DFT results

Crystal	Space group	Method	Conventional cell volume (hexagonal axes) [Å³]	Number of formula units Z
Zr6ON4H2	R-3m	r²SCAN	442.6	3